First-principles data

compound	symmetry	theory	birefringence Δn at 589 nm for a photon energy below the direct gap	refractive index n at 589 nm (below the direct band gap)
Cd<sub>2</sub>GeO<sub>4</sub>	R-3	r2SCAN with independent particles and HSE06's gap, at 589 nm	0.029	1.84
Sr(N<sub>3</sub>)<sub>2</sub>	Fddd	r2SCAN with independent particles and HSE06's gap, at 589 nm	0.661	1.89